crystal & symmetry & system & functional & CBM deformation potential E_def [eV] \\
\hline
MgCdZn2O4 & Pc & temperature: 900, bands: hse06, carriers: electrons, doping: 19 & strained cells' levels (r²SCAN, without spin-orbit coupling) & 2.4 \\
Ag3Cu3Ta2Te8 & R3m & temperature: 600, bands: hse06, carriers: electrons, doping: 19 & strained cells' levels (r²SCAN, without spin-orbit coupling) & 0.8 \\
stannite Cu2CdSiTe4 & I-42m & temperature: 900, bands: hse06, carriers: electrons, doping: 19 & strained cells' levels (r²SCAN, without spin-orbit coupling) & 5.0 \\
dicalcium plumbide & Pnma & temperature: 600, bands: hse06, carriers: electrons, doping: 19 & strained cells' levels (r²SCAN, without spin-orbit coupling) & 1.8 \\